Simulation summary

ZrPd<sub>6</sub>Cu in P4/mmm, no. 123
functional: r²SCAN
bulk elastic modulus: 179 GPa

KLi3PbO4 in P-1, holes
functional: r2SCAN + SOC
remark: The holes are so heavy that they may hop rather than move in bands, which the calculation assumes
(PF/τ)_max (300 K): 15 ×10¹⁰ W/(m K² s)
(PF/τ)_max (600 K): 19 ×10¹⁰ W/(m K² s)
(PF/τ)_max (900 K): 19 ×10¹⁰ W/(m K² s)

Sn<sub>2</sub>AsS in R-3m, no. 166
functional: r²SCAN
nearest-neighbour bond length d(Sn–As): 2.86 Å
nearest-neighbour bond length d(Sn–S): 2.90 Å

LaTaN<sub>3</sub> in Imma, no. 74, (010)-oriented surface
functional: r²SCAN
E<sub>surf</sub>: 0.17 J/m2

Pb<sub>4</sub>V<sub>2</sub>O<sub>4</sub>(Se<sub>2</sub>O<sub>5</sub>)(SeO<sub>3</sub>)<sub>4</sub> in Fdd2, no. 43
functional: vdW-DF-cx
calculated minimum direct energy gap: 2.28 eV

Be<sub>2</sub>Ge<sub>2</sub>As<sub>3</sub>P in C2, no. 5, V<sub>As</sub>, 2a site at (0, 0.77, 0)
functional: r2SCAN with HSE06 band edges
emission linewidth at room temperature for hole capture by the -1 charge state: 0.21 eV

Rb<sub>3</sub>As in P6<sub>3</sub>/mmc, no. 194, conduction electrons
functional: HSE06 + SOC
(PF/τ)_max (300 K): 1.5 ×10¹⁰ W/(m K² s)
(PF/τ)_max (600 K): 4.2 ×10¹⁰ W/(m K² s)
(PF/τ)_max (900 K): 7.8 ×10¹⁰ W/(m K² s)

Sn<sub>2</sub>Te<sub>2</sub>Se in R-3m, no. 166, 2D sheet, 2-layer stack
functional: rVV10
WF: 5.08 eV

K2Hg2NiBr8 in C2/m
functional: r2SCAN+rVV10
max. atomic moment: 1.57 μ_B
net magnetization: 0.00 T
energy gain of the FM state over the most stable alternative spin configuration: -6 meV per magnetic atom

ZnCrTeO<sub>6</sub> in P-31c, no. 163
functional: HSE
electronic contribution to the dielectric constant: 4.79
RI: 2.19
double refraction: 0.345
sub-bandgap reflectance: 0.139
electronic polarisability: 13.0 Å³ per formula unit

Ti5As2S in Pbam, (100) surface, 10.2 Å film
functional: PET-MAD-S 1.6 (machine-learned potential)
E<sub>surf</sub>: 2.07 J/m2

monoclinic TaSb<sub>2</sub>(001) on a body-centered cubic W(110) substrate
functional: r2SCAN+rVV10
interfacial work of separation: 4.49 J/m2
minimum distance across the interface d<sub>min</sub>: 2.62 Å
V<sub>CPD</sub>: -1.21 eV

RuIrP in F-43m, no. 216
functional: r²SCAN
density of states at the Fermi energy including spin-orbit interaction: 0.82 per eV per atom
E<sub>coh</sub> (SOC): 5.72 eV/atom

AlPO<sub>4</sub> in P-4n2, no. 118
functional: r2SCAN+rVV10
G: 20 GPa
Young modulus: 46 GPa
measured: AlPO4 (α-quartz type, P3121): shear modulus = 33.02 GPa (298 K, Hill average from single-crystal constants, ultrasonic pulse)

Y2Sn5 in Pmmn
functional: r²SCAN
elastic constant C<sub>11</sub>: 117 GPa
elastic constant C<sub>12</sub>: 55.3 GPa
elastic constant C<sub>13</sub>: 32.9 GPa
elastic constant C<sub>22</sub>: 107 GPa
elastic constant C<sub>23</sub>: 37.6 GPa
elastic constant C<sub>33</sub>: 93.5 GPa

C<sub>10</sub>H<sub>13</sub>NO<sub>5</sub> in P-1, no. 2
functional: r2SCAN+rVV10
E<sub>hull</sub>: 135 meV per atom
cohesive energy: 4.83 eV/atom
volumetric mass density: 1.51 g cm⁻³

Li<sub>4</sub>TaNb<sub>3</sub>O<sub>12</sub> in R3, no. 146, N<sub>O</sub>, 9b (0.01, 0.38, 0.97)
functional: r2SCAN with HSE06 band edges
300 K emission peak width (FWHM) for capture of a CBM electron by the 0 charge state: 0.72 eV

Ba<sub>2</sub>Pd<sub>4</sub>Ge<sub>3</sub>Bi in P-4m2, no. 115
functional: r²SCAN
bandwidth of hyperbolic dispersion: 0.00 eV
mean ε2 over 800–2500 nm (interband only, no Drude term): 35

PbZrO<sub>3</sub>–Ba<sub>0.5</sub>Sr<sub>0.5</sub>Zr<sub>0.25</sub>Sn<sub>0.75</sub>O<sub>3</sub> heterointerface (substrate: Ba<sub>0.5</sub>Sr<sub>0.5</sub>Zr<sub>0.25</sub>Sn<sub>0.75</sub>O<sub>3</sub>(001))
functional: a dielectric-dependent hybrid + SOC
valence band offset of PbZrO<sub>3</sub> with respect to Ba<sub>0.5</sub>Sr<sub>0.5</sub>Zr<sub>0.25</sub>Sn<sub>0.75</sub>O<sub>3</sub>: 1.344 eV
calculated E<sub>g</sub>(PbZrO<sub>3</sub>): 3.583 eV
calculated E<sub>g</sub>(Ba<sub>0.5</sub>Sr<sub>0.5</sub>Zr<sub>0.25</sub>Sn<sub>0.75</sub>O<sub>3</sub>): 5.026 eV

Rb<sub>4</sub>RhO<sub>5</sub> in I4, no. 79
functional: r²SCAN
electron DOS effective mass: 17 m_0
N<sub>C</sub> (300 K): 1.8e+21 cm⁻³
gap to the next-higher conduction band in the same spin channel: 0.05 eV
hole effective mass: 50 m_0
density-of-states mass m<sub>d</sub>* for holes: 18 m_0
effective density of states in the valence band at room temperature: 2e+21 cm⁻³

V<sub>11</sub>Rh in Immm, no. 71
functional: r²SCAN
bulk elastic modulus: 206 GPa

BaCaCrF<sub>7</sub> in P2/c, no. 13
functional: r2SCAN+U
magnetic moment: 0.30 μ_B/atom

Ag<sub>2</sub>CuSbS<sub>4</sub> in I-42m, no. 121, (110)-oriented surface, top layer Ag<sub>2</sub>S<sub>2</sub>, then CuSbS<sub>2</sub>
functional: r²SCAN
WF: 5.81 eV

InAlSe<sub>2</sub> in I4/mcm, no. 140
functional: HSE
volumetric mass density: 4.83 g cm⁻³
formation energy ΔE<sub>cp</sub> relative to the most competing phases: -23 meV per atom